Calculated properties

Formula & Symmetry & Case & Theory & Result \\
\hline
NaSbSe2 & R-3m & -0.75% biaxial strain in the (11-20) plane & r2SCAN & lowest zone-centre optic mode frequency (negative when imaginary) 46.09 cm-1 \\
As2SSc3 & Immm & (100) in-plane biaxial strain of -3% & HSE06 & total energy per atom referenced to zero strain 23.51 meV/atom; average in-plane stress (tensile positive) -6.824 GPa \\